Formula; Symmetry; Case; Theory; Result
monoclinic SrAu2(NH3)2; C2/m; -; r2SCAN+rVV10; "nearest neighbours (N–H) 1.02 Å; nearest neighbours (Sr–N) 2.68 Å; nearest neighbours (Au–Au) 2.86 Å"
cubic WMnMoAl; F-43m; using the WMnFeAl cell parameters; DFT-PBEsol; "density of states within about 0.2 eV of the Fermi level 0.950 states/eV per atom; mean Fermi velocity 3.437 10⁵ m/s; largest spin moment on one atom 0.000 μB"
orthorhombic CuSeCl; Cmce; -; r2SCAN+rVV10 shifted to the HSE06 gap; "refractive index at 589 nm (along a) 0.91; refractive index at 589 nm (along b) 2.58; refractive index at 589 nm (along c) 0.37"
trigonal K3Sb2Cl9; P-3m1; 121Sb Mössbauer spectrum; r2SCAN+rVV10; "isomer shift against InSb (Sb) -9.64 mm/s; quadrupole coupling (Sb) 2.09 mm/s; field gradient Vzz (Sb) -4.76 ×10²¹ V/m²; field gradient's asymmetry (Sb) 0.00"